Calculated properties

[r²SCAN] LaSc₂Ag₂Sn₂ (No. 166): energy above hull = 87 meV/atom, cohesive energy = 4.02 eV/atom, states at Fermi level = 0.58 per eV per atom, unenhanced Sommerfeld coefficient = 9.52 mJ/(mol K²), density = 6.74 g/cm³, formation energy with spin-orbit coupling = -0.554 eV/atom
[r²SCAN] Ca₂Rh₄ZnSb₃ (No. 115): energy above hull = 38 meV/atom, cohesive energy = 4.24 eV/atom, states at Fermi level = 0.52 per eV per atom, unenhanced Sommerfeld coefficient = 12.2 mJ/(mol K²), density = 7.58 g/cm³, formation energy with spin-orbit coupling = -0.732 eV/atom
[r²SCAN] ThSe (thorium monoselenide) (No. 221): energy above hull = 172 meV/atom, cohesive energy = 5.79 eV/atom, states at Fermi level = 0.41 per eV per atom, unenhanced Sommerfeld coefficient = 1.94 mJ/(mol K²), density = 10.5 g/cm³, formation energy with spin-orbit coupling = -1.545 eV/atom; vs lab value: ThSe (NaCl type, Fm-3m): density = 10.18 g/cm³ (X-ray density, X-ray diffraction)
[r²SCAN] ScRu₆As₄ (No. 187): energy above hull = 49 meV/atom, cohesive energy = 5.28 eV/atom, states at Fermi level = 0.44 per eV per atom, unenhanced Sommerfeld coefficient = 11.3 mJ/(mol K²), density = 9.55 g/cm³
[r²SCAN] Cm₆HfO₁₂ (No. 148): energy above hull = 0.0 meV/atom, cohesive energy = 6.77 eV/atom, states at Fermi level = 0.35 per eV per atom, unenhanced Sommerfeld coefficient = 0.99 ×10⁻⁴ k_B/K per atom, density = 11.05 g/cm³, net moment = 40 μB per formula unit
[r²SCAN] KZn₂Ge₂ (No. 139): energy above hull = 41 meV/atom, cohesive energy = 2.44 eV/atom, states at Fermi level = 0.23 per eV per atom, unenhanced Sommerfeld coefficient = 2.75 mJ/(mol K²), density = 5.13 g/cm³
[r²SCAN] HfRhZn₁₁ (No. 12): energy above hull = 59 meV/atom, cohesive energy = 2.34 eV/atom, states at Fermi level = 0.32 per eV per atom, unenhanced Sommerfeld coefficient = 9.8 mJ/(mol K²), density = 8.79 g/cm³, formation energy with spin-orbit coupling = -0.188 eV/atom
[r²SCAN] Na₄AcO₄ (No. 12): energy above hull = 94 meV/atom, cohesive energy = 4.00 eV/atom, states at Fermi level = 0.41 per eV per atom, unenhanced Sommerfeld coefficient = 8.64 mJ/(mol K²), density = 4.18 g/cm³, formation energy with spin-orbit coupling = -1.882 eV/atom
[r²SCAN] Y₂OsB₆ (No. 55): energy above hull = 0.0 meV/atom, cohesive energy = 6.66 eV/atom, states at Fermi level = 0.07 per eV per atom, unenhanced Sommerfeld coefficient = 1.44 mJ/(mol K²), density = 7.45 g/cm³, formation energy with spin-orbit coupling = -0.709 eV/atom
[r²SCAN] Sr2IrCuIn4 (Amm2): energy above hull = 38 meV/atom, cohesive energy = 3.48 eV/atom, states at Fermi level = 0.45 per eV per atom, unenhanced Sommerfeld coefficient = 8.48 mJ/(mol K²), density = 7.61 g/cm³, formation energy with spin-orbit coupling = -0.454 eV/atom
[r2SCAN+rVV10] Cs₂SbBr₅Cl (No. 107): energy above hull = 2 meV/atom, cohesive energy = 2.84 eV/atom, states at Fermi level = 0.40 per eV per atom, unenhanced Sommerfeld coefficient = 8.46 mJ/(mol K²), density = 4.44 g/cm³, formation energy with spin-orbit coupling = -1.382 eV/atom
[r²SCAN] Er₅Si₄ (No. 14): energy above hull = 18 meV/atom, states at Fermi level = 0.44 per eV per atom, unenhanced Sommerfeld coefficient = 9.36 mJ/(mol K²), density = 7.80 g/cm³, net moment without 4f moments = 0.32 μB per formula unit; vs lab value: Er5Si4 (Pnma): density = 7.983 g/cm³ (X-ray)
[r²SCAN] ScZrCoRh (F-43m): energy above hull = 57 meV/atom, cohesive energy = 5.61 eV/atom, states at Fermi level = 0.37 per eV per atom, unenhanced Sommerfeld coefficient = 3.48 mJ/(mol K²), density = 7.38 g/cm³
[r²SCAN] HfZr₃Bi₂P₂ (No. 156): energy above hull = 0.0 meV/atom, cohesive energy = 5.42 eV/atom, states at Fermi level = 0.25 per eV per atom, unenhanced Sommerfeld coefficient = 4.80 mJ/(mol K²), density = 8.87 g/cm³, formation energy with spin-orbit coupling = -1.060 eV/atom
[r2SCAN+rVV10] La₃SbAs₂ (No. 71): energy above hull = 24 meV/atom, cohesive energy = 5.31 eV/atom, states at Fermi level = 0.05 per eV per atom, unenhanced Sommerfeld coefficient = 0.66 mJ/(mol K²), density = 6.10 g/cm³, formation energy with spin-orbit coupling = -1.709 eV/atom
[r²SCAN] TaMoCN (Imm2): energy above hull = 52 meV/atom, cohesive energy = 7.20 eV/atom, states at Fermi level = 0.02 per eV per atom, unenhanced Sommerfeld coefficient = 0.20 mJ/(mol K²), density = 11.87 g/cm³, formation energy with spin-orbit coupling = -0.704 eV/atom
[r²SCAN] NbCoNiB₂ (No. 119): energy above hull = 18 meV/atom, cohesive energy = 6.16 eV/atom, states at Fermi level = 0.41 per eV per atom, unenhanced Sommerfeld coefficient = 4.85 mJ/(mol K²), density = 8.05 g/cm³
[r²SCAN] La₆FeNiIn₂ (No. 107): energy above hull = 124 meV/atom, cohesive energy = 4.03 eV/atom, states at Fermi level = 0.96 per eV per atom, unenhanced Sommerfeld coefficient = 22.7 mJ/(mol K²), density = 6.48 g/cm³
[r²SCAN] TiAu3 (Pmmn): energy above hull = 17 meV/atom, cohesive energy = 4.10 eV/atom, states at Fermi level = 0.33 per eV per atom, unenhanced Sommerfeld coefficient = 3.12 mJ/(mol K²), density = 15.65 g/cm³, formation energy with spin-orbit coupling = -0.387 eV/atom
[r²SCAN] Ba2Rh3PtSb4 (P-4m2): energy above hull = 43 meV/atom, cohesive energy = 4.43 eV/atom, states at Fermi level = 0.55 per eV per atom, unenhanced Sommerfeld coefficient = 12.9 mJ/(mol K²), density = 8.95 g/cm³, formation energy with spin-orbit coupling = -0.789 eV/atom
[r²SCAN] Y₃Pd₄As₄ (No. 71): energy above hull = 34 meV/atom, cohesive energy = 4.78 eV/atom, states at Fermi level = 0.28 per eV per atom, unenhanced Sommerfeld coefficient = 7.3 mJ/(mol K²), density = 7.97 g/cm³
[r²SCAN] La₆Ru₂Au (No. 12): energy above hull = 57 meV/atom, cohesive energy = 4.78 eV/atom, states at Fermi level = 0.90 per eV per atom, unenhanced Sommerfeld coefficient = 18.99 mJ/(mol K²), density = 8.07 g/cm³, formation energy with spin-orbit coupling = -0.384 eV/atom
[r²SCAN] Ru₂HfAl (No. 123): energy above hull = 13 meV/atom, cohesive energy = 6.43 eV/atom, states at Fermi level = 0.47 per eV per atom, unenhanced Sommerfeld coefficient = 4.44 mJ/(mol K²), density = 11.19 g/cm³, formation energy with spin-orbit coupling = -0.796 eV/atom
[r²SCAN] Rh3Zn2Sn (P-3m1): energy above hull = 0.0 meV/atom, cohesive energy = 4.30 eV/atom, states at Fermi level = 0.23 per eV per atom, unenhanced Sommerfeld coefficient = 3.24 mJ/(mol K²), density = 10.73 g/cm³, formation energy with spin-orbit coupling = -0.540 eV/atom
[r²SCAN] ZrCuAu₂Zn₂ (No. 164): energy above hull = 59 meV/atom, cohesive energy = 3.55 eV/atom, states at Fermi level = 0.57 per eV per atom, unenhanced Sommerfeld coefficient = 8.10 mJ/(mol K²), density = 11.46 g/cm³, formation energy with spin-orbit coupling = -0.345 eV/atom
[r2SCAN+rVV10] AsP (No. 156): energy above hull = 66 meV/atom, cohesive energy = 3.24 eV/atom, states at Fermi level = 0.07 per eV per atom, unenhanced Sommerfeld coefficient = 0.34 mJ/(mol K²), density = 3.75 g/cm³
[r²SCAN] B (P42/nnm): energy above hull = 97 meV/atom, cohesive energy = 6.09 eV/atom, states at Fermi level = 0.28 per eV per atom, unenhanced Sommerfeld coefficient = 0.65 mJ/(mol K²), density = 2.33 g/cm³; vs lab value: density = 2.31 g/cm³ (tetragonal (50 atoms per cell)); B (phase not stated): cohesive energy = 6.03 eV per atom (sublimation energy)
[r²SCAN] Sc₂ZrRu₃Si₃ (No. 38): energy above hull = 2 meV/atom, cohesive energy = 6.16 eV/atom, states at Fermi level = 0.28 per eV per atom, unenhanced Sommerfeld coefficient = 5.85 mJ/(mol K²), density = 6.75 g/cm³
[r²SCAN] La₃Co₃Al (No. 63): energy above hull = 89 meV/atom, cohesive energy = 4.33 eV/atom, states at Fermi level = 0.64 per eV per atom, unenhanced Sommerfeld coefficient = 10.57 mJ/(mol K²), density = 6.67 g/cm³
[r²SCAN] Zr₄CuC₂N (No. 166): energy above hull = 90 meV/atom, cohesive energy = 6.84 eV/atom, states at Fermi level = 0.50 per eV per atom, unenhanced Sommerfeld coefficient = 9.44 mJ/(mol K²), density = 6.82 g/cm³
[r²SCAN] La₄RuZn₂ (No. 12): energy above hull = 50 meV/atom, cohesive energy = 3.85 eV/atom, states at Fermi level = 1.03 per eV per atom, unenhanced Sommerfeld coefficient = 17.01 mJ/(mol K²), density = 6.68 g/cm³
[r²SCAN] Ca₅Cu₂Sn₅ (No. 71): energy above hull = 72 meV/atom, cohesive energy = 3.43 eV/atom, states at Fermi level = 0.41 per eV per atom, unenhanced Sommerfeld coefficient = 11.5 mJ/(mol K²), density = 4.99 g/cm³, formation energy with spin-orbit coupling = -0.555 eV/atom